Computed values

[DFT (r2SCAN)] Ti4FePt5 (P4/mmm, No. 123): energy above the hull (EAH) = 96 meV/atom, crystal binding energy relative to isolated atoms = 6.00 eV atom⁻¹, total DOS at the Fermi energy = 0.82 per eV per atom, unrenormalized Sommerfeld coefficient γ_0 = 19.3 mJ/(mol K²), calculated density = 13.19 g/cm^3, E_form (SOC) = -0.805 eV atom⁻¹
[r2SCAN+U] FeRu2O6 (P4_2/mnm, No. 136): energy above the hull (EAH) = 0.0 meV/atom, total DOS at the Fermi energy = 0.20 per eV per atom, unrenormalized Sommerfeld coefficient γ_0 = 4.23 mJ/(mol K²), calculated density = 6.21 g/cm^3
[DFT (r2SCAN)] Fe8Pt (I4/mmm, No. 139): energy above the hull (EAH) = 11 meV/atom, crystal binding energy relative to isolated atoms = 4.89 eV atom⁻¹, total DOS at the Fermi energy = 0.45 per eV per atom, unrenormalized Sommerfeld coefficient γ_0 = 9.63 mJ/(mol K²), calculated density = 9.67 g/cm^3, E_form (SOC) = -0.106 eV atom⁻¹
[DFT (r2SCAN)] Ca2NiPt4Si3 (P-4m2, No. 115): energy above the hull (EAH) = 76 meV/atom, crystal binding energy relative to isolated atoms = 5.46 eV atom⁻¹, total DOS at the Fermi energy = 0.68 per eV per atom, unrenormalized Sommerfeld coefficient γ_0 = 15.9 mJ/(mol K²), calculated density = 9.70 g/cm^3, E_form (SOC) = -0.891 eV atom⁻¹
[DFT (r2SCAN)] Mn2FeZnC (P4/mmm): energy above the hull (EAH) = 38 meV/atom, crystal binding energy relative to isolated atoms = 4.09 eV atom⁻¹, total DOS at the Fermi energy = 0.36 per eV per atom, unrenormalized Sommerfeld coefficient γ_0 = 4.20 mJ/(mol K²), calculated density = 6.75 g/cm^3
[r2SCAN+rVV10] La8P3OS4 (R-3m, No. 166): energy above the hull (EAH) = 65 meV/atom, crystal binding energy relative to isolated atoms = 6.01 eV atom⁻¹, total DOS at the Fermi energy = 0.37 per eV per atom, unrenormalized Sommerfeld coefficient γ_0 = 14.1 mJ/(mol K²), calculated density = 5.57 g/cm^3
[DFT (r2SCAN)] TaNb2Ge6 (C222, No. 21): energy above the hull (EAH) = 8 meV/atom, crystal binding energy relative to isolated atoms = 5.18 eV atom⁻¹, total DOS at the Fermi energy = 0.45 per eV per atom, unrenormalized Sommerfeld coefficient γ_0 = 9.45 mJ/(mol K²), calculated density = 9.19 g/cm^3, E_form (SOC) = -0.285 eV atom⁻¹
[DFT (r2SCAN)] La3RhSn (Amm2, No. 38): energy above the hull (EAH) = 65 meV/atom, crystal binding energy relative to isolated atoms = 4.85 eV atom⁻¹, total DOS at the Fermi energy = 0.53 per eV per atom, unrenormalized Sommerfeld coefficient γ_0 = 6.30 mJ/(mol K²), calculated density = 6.88 g/cm^3, E_form (SOC) = -0.748 eV atom⁻¹
[DFT (r2SCAN)] MnFeNiSn (F-43m): energy above the hull (EAH) = 97 meV/atom, crystal binding energy relative to isolated atoms = 4.00 eV atom⁻¹, total DOS at the Fermi energy = 0.44 per eV per atom, unrenormalized Sommerfeld coefficient γ_0 = 4.16 mJ/(mol K²), calculated density = 8.72 g/cm^3, E_form (SOC) = -0.051 eV atom⁻¹
[DFT (r2SCAN)] Y2AuB2 (Cmmm, No. 65): energy above the hull (EAH) = 102 meV/atom, crystal binding energy relative to isolated atoms = 5.47 eV atom⁻¹, total DOS at the Fermi energy = 0.63 per eV per atom, unrenormalized Sommerfeld coefficient γ_0 = 7.40 mJ/(mol K²), calculated density = 7.81 g/cm^3, E_form (SOC) = -0.671 eV atom⁻¹
[DFT (r2SCAN)] Co2PtSn4 (R-3m, No. 166): energy above the hull (EAH) = 88 meV/atom, crystal binding energy relative to isolated atoms = 4.13 eV atom⁻¹, total DOS at the Fermi energy = 0.52 per eV per atom, unrenormalized Sommerfeld coefficient γ_0 = 8.54 mJ/(mol K²), calculated density = 9.91 g/cm^3, E_form (SOC) = -0.091 eV atom⁻¹
[DFT (r2SCAN)] Y5NiGa2 (Pbam, No. 55): energy above the hull (EAH) = 46 meV/atom, crystal binding energy relative to isolated atoms = 4.33 eV atom⁻¹, total DOS at the Fermi energy = 0.78 per eV per atom, unrenormalized Sommerfeld coefficient γ_0 = 14.72 mJ/(mol K²), calculated density = 5.37 g/cm^3